Simulation summary

barium titanium nitride BaTiN2 (space group P4/nmm)
functional: r2SCAN + spin-orbit coupling
remark: The undoped crystal's own electrons and holes change the coefficient by 10 μV/K or more up to 10¹⁸ per cm³ at 900 K, and the second set's often at heavier doping and lower temperature too. Those values hang on the gap, and on giving electrons and holes the same relaxation time. r2SCAN usually makes a gap too narrow. HSE06 gives these bands a gap of 1.74 eV
σa/τ (undoped, 600 K): 0.0019 ×10¹⁸ per Ω m s
σa/τ (undoped, 900 K): 0.073 ×10¹⁸ per Ω m s

holmium silver telluride HoAgTe2 (space group P-421m)
functional: hybrid DFT (HSE06)
σa/τ (undoped, 900 K): 0.00070 ×10¹⁸ per Ω m s
undoped conductivity σ along lattice vector c divided by scattering time τ at 900 K: 0.0014 ×10¹⁸ per Ω m s

YMgGa intermetallic (space group P-62m)
functional: r2SCAN + spin-orbit coupling
remark: The undoped crystal's own electrons and holes change the coefficient by 10 μV/K or more up to 10²⁰ per cm³ at 300 K, up to 10²¹ at 600 K and up to 10²¹ at 900 K, and the second set's often at heavier doping and lower temperature too. Those values, of which some even have their sign reversed, hang on the overlap, and on giving electrons and holes the same relaxation time. r2SCAN can close a real gap. HSE06 gives these bands no gap
σa/τ (undoped, 300 K): 25 ×10¹⁸ per Ω m s
σa/τ (undoped, 600 K): 28 ×10¹⁸ per Ω m s
σa/τ (undoped, 900 K): 32 ×10¹⁸ per Ω m s
undoped conductivity σ along lattice vector c divided by scattering time τ at 300 K: 82 ×10¹⁸ per Ω m s
undoped conductivity σ along lattice vector c divided by scattering time τ at 600 K: 80 ×10¹⁸ per Ω m s
undoped conductivity σ along lattice vector c divided by scattering time τ at 900 K: 83 ×10¹⁸ per Ω m s

AgF (silver monofluoride) (space group P63/mmc)
functional: r2SCAN + spin-orbit coupling
remark: The undoped crystal's own electrons and holes change the coefficient by 10 μV/K or more up to 10¹⁹ per cm³ at 300 K, up to 10²⁰ at 600 K and up to 10²¹ at 900 K, and the second set's often at heavier doping and lower temperature too. Those values, of which some even have their sign reversed, hang on the gap, and on giving electrons and holes the same relaxation time. r2SCAN usually makes a gap too narrow. HSE06 gives these bands a gap of 1.43 eV
σa/τ (undoped, 300 K): 0.20 ×10¹⁸ per Ω m s
σa/τ (undoped, 600 K): 2.1 ×10¹⁸ per Ω m s
σa/τ (undoped, 900 K): 5.5 ×10¹⁸ per Ω m s
undoped conductivity σ along lattice vector c divided by scattering time τ at 300 K: 0.26 ×10¹⁸ per Ω m s
undoped conductivity σ along lattice vector c divided by scattering time τ at 600 K: 2.7 ×10¹⁸ per Ω m s
undoped conductivity σ along lattice vector c divided by scattering time τ at 900 K: 7.0 ×10¹⁸ per Ω m s

niobium palladium sulfide Nb2PdS5 (space group C2/m)
functional: r2SCAN + spin-orbit coupling
remark: The undoped crystal's own electrons and holes change the coefficient by 10 μV/K or more up to 10²¹ per cm³ at 300 K, up to 10²¹ at 600 K and up to 10²¹ at 900 K, and the second set's often at heavier doping and lower temperature too. Those values, of which some even have their sign reversed, hang on the overlap, and on giving electrons and holes the same relaxation time. r2SCAN can close a real gap. HSE06 gives these bands no gap
intrinsic conductivity per relaxation time σ/τ at 300 K along the least conductive axis: 4.1 ×10¹⁸ per Ω m s
intrinsic conductivity per relaxation time σ/τ at 600 K along the least conductive axis: 5.1 ×10¹⁸ per Ω m s
intrinsic conductivity per relaxation time σ/τ at 900 K along the least conductive axis: 5.5 ×10¹⁸ per Ω m s

PtGeS (space group Pca21)
functional: HSE06 + spin-orbit coupling
σa/τ (undoped, 900 K): 0.0021 ×10¹⁸ per Ω m s
relaxation-time-normalized electrical conductivity of the undoped crystal parallel to the b axis at 900 K: 0.0022 ×10¹⁸ per Ω m s
undoped conductivity σ along lattice vector c divided by scattering time τ at 900 K: 0.0024 ×10¹⁸ per Ω m s

bismuth indium selenide BiInSe2 (space group R3m)
functional: HSE06 + spin-orbit coupling
300 K conductivity-to-relaxation-time ratio (undoped): 0.049 ×10¹⁸ per Ω m s
600 K conductivity-to-relaxation-time ratio (undoped): 0.70 ×10¹⁸ per Ω m s
900 K conductivity-to-relaxation-time ratio (undoped): 2.5 ×10¹⁸ per Ω m s

niobium palladium sulfide Nb2PdS6 (space group C2/m)
functional: HSE06 + spin-orbit coupling
300 K conductivity-to-relaxation-time ratio (undoped): 4.1 ×10¹⁸ per Ω m s
600 K conductivity-to-relaxation-time ratio (undoped): 11 ×10¹⁸ per Ω m s
900 K conductivity-to-relaxation-time ratio (undoped): 18 ×10¹⁸ per Ω m s

Ba2CaIn2As4 (space group C2/m)
functional: r2SCAN + spin-orbit coupling
remark: The undoped crystal's own electrons and holes change the coefficient by 10 μV/K or more up to 10¹⁹ per cm³ at 600 K and up to 10¹⁹ at 900 K, and the second set's often at heavier doping and lower temperature too. Those values, of which some even have their sign reversed, hang on the gap, and on giving electrons and holes the same relaxation time. r2SCAN usually makes a gap too narrow. HSE06 gives these bands a gap of 0.76 eV
intrinsic conductivity per relaxation time σ/τ at 300 K along the least conductive axis: 9.5e-05 ×10¹⁸ per Ω m s
intrinsic conductivity per relaxation time σ/τ at 600 K along the least conductive axis: 0.024 ×10¹⁸ per Ω m s
intrinsic conductivity per relaxation time σ/τ at 900 K along the least conductive axis: 0.17 ×10¹⁸ per Ω m s

strontium bismuth oxide Sr5Bi2O2 (space group P4/mmm)
functional: r2SCAN + spin-orbit coupling
remark: The undoped crystal's own electrons and holes change the coefficient by 10 μV/K or more up to 10¹⁸ per cm³ at 600 K and up to 10¹⁹ at 900 K, and the second set's often at heavier doping and lower temperature too. Those values hang on the gap, and on giving electrons and holes the same relaxation time. r2SCAN usually makes a gap too narrow. HSE06 gives these bands a gap of 0.63 eV
σa/τ (undoped, 300 K): 9.5e-05 ×10¹⁸ per Ω m s
σa/τ (undoped, 600 K): 0.023 ×10¹⁸ per Ω m s
σa/τ (undoped, 900 K): 0.18 ×10¹⁸ per Ω m s
undoped conductivity σ along lattice vector c divided by scattering time τ at 300 K: 0.00014 ×10¹⁸ per Ω m s
undoped conductivity σ along lattice vector c divided by scattering time τ at 600 K: 0.037 ×10¹⁸ per Ω m s
undoped conductivity σ along lattice vector c divided by scattering time τ at 900 K: 0.33 ×10¹⁸ per Ω m s

anti-K2NiF4-type Ca4Bi2O
functional: r2SCAN + spin-orbit coupling
remark: The undoped crystal's own electrons and holes change the coefficient by 10 μV/K or more up to 10¹⁸ per cm³ at 900 K, and the second set's often at heavier doping and lower temperature too. Those values hang on the gap, and on giving electrons and holes the same relaxation time. r2SCAN usually makes a gap too narrow. HSE06 gives these bands a gap of 0.87 eV
300 K conductivity-to-relaxation-time ratio (undoped): 3.2e-06 ×10¹⁸ per Ω m s
600 K conductivity-to-relaxation-time ratio (undoped): 0.0054 ×10¹⁸ per Ω m s
900 K conductivity-to-relaxation-time ratio (undoped): 0.082 ×10¹⁸ per Ω m s

strontium yttrium copper telluride SrYCuTe3 (space group Cmcm)
functional: HSE06 + spin-orbit coupling
600 K conductivity-to-relaxation-time ratio (undoped): 0.00026 ×10¹⁸ per Ω m s
900 K conductivity-to-relaxation-time ratio (undoped): 0.011 ×10¹⁸ per Ω m s

half-Heusler TiPdSn (space group F-43m)
functional: HSE06 + spin-orbit coupling
600 K conductivity-to-relaxation-time ratio (undoped): 0.014 ×10¹⁸ per Ω m s
900 K conductivity-to-relaxation-time ratio (undoped): 0.26 ×10¹⁸ per Ω m s

ZrIrBi intermetallic (space group F-43m)
functional: HSE06 + spin-orbit coupling
600 K conductivity-to-relaxation-time ratio (undoped): 0.0019 ×10¹⁸ per Ω m s
900 K conductivity-to-relaxation-time ratio (undoped): 0.042 ×10¹⁸ per Ω m s

CuSiAsS (space group R3m)
functional: r2SCAN + spin-orbit coupling
remark: The undoped crystal's own electrons and holes change the coefficient by 10 μV/K or more up to 10¹⁹ per cm³ at 600 K and up to 10²⁰ at 900 K, and the second set's often at heavier doping and lower temperature too. Those values, of which some even have their sign reversed, hang on the gap, and on giving electrons and holes the same relaxation time. r2SCAN usually makes a gap too narrow. HSE06 gives these bands a gap of 0.99 eV
σa/τ (undoped, 300 K): 0.0031 ×10¹⁸ per Ω m s
σa/τ (undoped, 600 K): 0.37 ×10¹⁸ per Ω m s
σa/τ (undoped, 900 K): 2.4 ×10¹⁸ per Ω m s
undoped conductivity σ along lattice vector c divided by scattering time τ at 300 K: 0.0014 ×10¹⁸ per Ω m s
undoped conductivity σ along lattice vector c divided by scattering time τ at 600 K: 0.14 ×10¹⁸ per Ω m s
undoped conductivity σ along lattice vector c divided by scattering time τ at 900 K: 0.74 ×10¹⁸ per Ω m s

barium bismuth oxide Ba5Bi2O2 (space group P4/mmm)
functional: r2SCAN + spin-orbit coupling
remark: The undoped crystal's own electrons and holes change the coefficient by 10 μV/K or more up to 10¹⁸ per cm³ at 300 K, up to 10¹⁹ at 600 K and up to 10¹⁹ at 900 K, and the second set's often at heavier doping and lower temperature too. Those values hang on the gap, and on giving electrons and holes the same relaxation time. r2SCAN usually makes a gap too narrow. HSE06 gives these bands a gap of 0.16 eV
300 K conductivity-to-relaxation-time ratio (undoped): 0.34 ×10¹⁸ per Ω m s
600 K conductivity-to-relaxation-time ratio (undoped): 1.2 ×10¹⁸ per Ω m s
900 K conductivity-to-relaxation-time ratio (undoped): 2.4 ×10¹⁸ per Ω m s

strontium yttrium gold selenide SrYAuSe3 (space group P21/m)
functional: r2SCAN + spin-orbit coupling
remark: The undoped crystal's own electrons and holes change the coefficient by 10 μV/K or more up to 10¹⁹ per cm³ at 600 K and up to 10¹⁹ at 900 K, and the second set's often at heavier doping and lower temperature too. Those values, of which some even have their sign reversed, hang on the gap, and on giving electrons and holes the same relaxation time. r2SCAN usually makes a gap too narrow. HSE06 gives these bands a gap of 0.91 eV
intrinsic conductivity per relaxation time σ/τ at 300 K along the least conductive axis: 0.00015 ×10¹⁸ per Ω m s
intrinsic conductivity per relaxation time σ/τ at 600 K along the least conductive axis: 0.011 ×10¹⁸ per Ω m s
intrinsic conductivity per relaxation time σ/τ at 900 K along the least conductive axis: 0.047 ×10¹⁸ per Ω m s

ReTe2 (rhenium ditelluride) (space group P-1)
functional: HSE06 + spin-orbit coupling
relaxation-time-normalized electrical conductivity of the undoped crystal along its most conductive axis at 600 K: 0.0053 ×10¹⁸ per Ω m s
relaxation-time-normalized electrical conductivity of the undoped crystal along its most conductive axis at 900 K: 0.12 ×10¹⁸ per Ω m s
undoped electrical conductivity over relaxation time along the second principal axis at 600 K: 0.0036 ×10¹⁸ per Ω m s
undoped electrical conductivity over relaxation time along the second principal axis at 900 K: 0.079 ×10¹⁸ per Ω m s
intrinsic conductivity per relaxation time σ/τ at 600 K along the least conductive axis: 0.0029 ×10¹⁸ per Ω m s
intrinsic conductivity per relaxation time σ/τ at 900 K along the least conductive axis: 0.073 ×10¹⁸ per Ω m s

Ba2Ca2Sb2S (space group I4/mmm)
functional: r2SCAN + spin-orbit coupling
remark: The undoped crystal's own electrons and holes change the coefficient by 10 μV/K or more up to 10¹⁸ per cm³ at 900 K, and the second set's often at heavier doping and lower temperature too. Those values hang on the gap, and on giving electrons and holes the same relaxation time. r2SCAN usually makes a gap too narrow. HSE06 gives these bands a gap of 0.88 eV
σa/τ (undoped, 600 K): 0.0063 ×10¹⁸ per Ω m s
σa/τ (undoped, 900 K): 0.11 ×10¹⁸ per Ω m s
undoped conductivity σ along lattice vector c divided by scattering time τ at 600 K: 0.0013 ×10¹⁸ per Ω m s
undoped conductivity σ along lattice vector c divided by scattering time τ at 900 K: 0.023 ×10¹⁸ per Ω m s

Ba2Ag2SbP (space group P-6m2)
functional: r2SCAN + spin-orbit coupling
remark: The undoped crystal's own electrons and holes change the coefficient by 10 μV/K or more up to 10¹⁸ per cm³ at 300 K, up to 10¹⁹ at 600 K and up to 10²⁰ at 900 K, and the second set's often at heavier doping and lower temperature too. Those values hang on the gap, and on giving electrons and holes the same relaxation time. r2SCAN usually makes a gap too narrow. HSE06 gives these bands a gap of 0.38 eV
σa/τ (undoped, 300 K): 0.25 ×10¹⁸ per Ω m s
σa/τ (undoped, 600 K): 2.1 ×10¹⁸ per Ω m s
σa/τ (undoped, 900 K): 5.8 ×10¹⁸ per Ω m s
undoped conductivity σ along lattice vector c divided by scattering time τ at 300 K: 0.034 ×10¹⁸ per Ω m s
undoped conductivity σ along lattice vector c divided by scattering time τ at 600 K: 0.27 ×10¹⁸ per Ω m s
undoped conductivity σ along lattice vector c divided by scattering time τ at 900 K: 0.60 ×10¹⁸ per Ω m s

palladium sulfide Pd3S (space group Cmcm)
functional: r2SCAN + spin-orbit coupling
remark: The undoped crystal's own electrons and holes change the coefficient by 10 μV/K or more up to 10²¹ per cm³ at 300 K, up to 10²¹ at 600 K and up to 10²¹ at 900 K, and the second set's often at heavier doping and lower temperature too. Those values, of which some even have their sign reversed, hang on the overlap, and on giving electrons and holes the same relaxation time. r2SCAN can close a real gap. HSE06 gives these bands no gap
undoped conductivity σ along lattice vector c divided by scattering time τ at 300 K: 100 ×10¹⁸ per Ω m s
undoped conductivity σ along lattice vector c divided by scattering time τ at 600 K: 110 ×10¹⁸ per Ω m s
undoped conductivity σ along lattice vector c divided by scattering time τ at 900 K: 130 ×10¹⁸ per Ω m s

Cd2Ge2As3P (space group C2)
functional: r2SCAN + spin-orbit coupling
remark: The undoped crystal's own electrons and holes change the coefficient by 10 μV/K or more up to 10¹⁸ per cm³ at 600 K and up to 10¹⁹ at 900 K, and the second set's often at heavier doping and lower temperature too. Those values hang on the gap, and on giving electrons and holes the same relaxation time. r2SCAN usually makes a gap too narrow. HSE06 gives these bands a gap of 0.83 eV
300 K conductivity-to-relaxation-time ratio (undoped): 0.00019 ×10¹⁸ per Ω m s
600 K conductivity-to-relaxation-time ratio (undoped): 0.035 ×10¹⁸ per Ω m s
900 K conductivity-to-relaxation-time ratio (undoped): 0.27 ×10¹⁸ per Ω m s

PdSe (palladium monoselenide) (space group P42/m)
functional: r2SCAN + spin-orbit coupling
remark: The undoped crystal's own electrons and holes change the coefficient by 10 μV/K or more up to 10²⁰ per cm³ at 300 K, up to 10²¹ at 600 K and up to 10²¹ at 900 K, and the second set's often at heavier doping and lower temperature too. Those values, of which some even have their sign reversed, hang on the overlap, and on giving electrons and holes the same relaxation time. r2SCAN can close a real gap. HSE06 gives these bands a gap of 0.29 eV
300 K conductivity-to-relaxation-time ratio (undoped): 5.4 ×10¹⁸ per Ω m s
600 K conductivity-to-relaxation-time ratio (undoped): 8.3 ×10¹⁸ per Ω m s
900 K conductivity-to-relaxation-time ratio (undoped): 12 ×10¹⁸ per Ω m s

strontium phosphide SrP2 (space group P21/c)
functional: r2SCAN + spin-orbit coupling
remark: The undoped crystal's own electrons and holes change the coefficient by 10 μV/K or more up to 10¹⁸ per cm³ at 900 K, and the second set's often at heavier doping and lower temperature too. Those values hang on the gap, and on giving electrons and holes the same relaxation time. r2SCAN usually makes a gap too narrow. HSE06 gives these bands a gap of 1.44 eV
600 K conductivity-to-relaxation-time ratio (undoped): 0.00021 ×10¹⁸ per Ω m s
900 K conductivity-to-relaxation-time ratio (undoped): 0.011 ×10¹⁸ per Ω m s